DFT results

We ran r2SCAN+rVV10 on BiAuS$_{2}$ (P3$_{1}$21, no. 152) and found that its unit cell volume (12 atoms) is 292.4 Å³.

We ran r2SCANh on Rb$_{4}$La$_{4}$Ta$_{7}$ReO$_{28}$ (P1, no. 1) and found that its volume of the unit cell (Z = 1) is 670.1 Å³.

When NaLi3Cl4 (Pm-3m) is calculated with PBE+D3(BJ), the cell volume V is 141.1 Å³ and the number of atoms in the cell is 8.

When Mg3Y4Co2 (P2/m) is calculated with DFT (r2SCAN), the unit-cell volume (9 atoms) is 215.2 Å³ and the volume per atom is 23.92 Å³.

We ran LAK on YPd$_{2}$As$_{2}$ (P-3m1, no. 164) and found that its unit cell volume is 102.9 Å³ and its number of formula units Z is 1.

We ran LC-ωPBE on chalcopyrite CuAlSe$_{2}$ (I-42d, no. 122) and found that its unit cell volume (16 atoms) is 338.2 Å³.

We ran r2SCAN+rVV10 on MnSiS$_{4}$ (C2/m, no. 12) and found that its unit cell volume is 219.8 Å³, its number of formula units Z is 2 and its volume per atom is 18.32 Å³.

When Na2LiTlF6 (Fm-3m) is calculated with PET-OMAD-S (machine-learned potential), the unit cell volume (Z = 4) is 555.3 Å³ and the volume per atom is 13.88 Å³.

When K$_{4}$Li$_{3}$Tl$_{2}$Ga$_{3}$F$_{18}$ (R-3m, no. 166) is calculated with DFT (r2SCAN), the unit-cell volume (hexagonal axes) is 1186 Å³, the number of formula units Z is 3 and the volume per atom is 13.18 Å³.

We ran DFT (r2SCAN) on Al$_{4}$AsP$_{3}$ (P-43m, no. 215) and found that its volume of the conventional unit cell is 168.4 Å³ and its number of atoms in the cell is 8.

We ran N12 on LaSe$_{2}$ (Immm, no. 71) and found that its unit-cell volume is 343.8 Å³ and its number of atoms in the cell is 12.

We ran DFT (r2SCAN) on FeIr$_{2}$Al$_{4}$ (I4/mmm, no. 139) and found that its conventional cell volume (Z = 2) is 200.2 Å³.

When CaAu$_{2}$Ge$_{2}$ (I4/mmm, no. 139) is calculated with DFT (r2SCAN), the cell volume is 204.5 Å³ and the number of formula units Z is 2.

We ran hybrid DFT (HSE06) on NbPtPd4 (Cmmm) and found that its unit cell volume (12 atoms) is 182.4 Å³ and its volume per atom is 15.20 Å³.

When La6Mn4P4O7 (P-4m2) is calculated with hybrid DFT (HSE06), the unit cell volume (Z = 1) is 389.8 Å³ and the volume per atom is 18.56 Å³.

We ran PET-OMat-S (machine-learned potential) on Cs$_{4}$BeSb$_{2}$ (R-3m, no. 166) and found that its unit cell volume (hexagonal axes) is 1089 Å³ and its number of formula units Z is 3.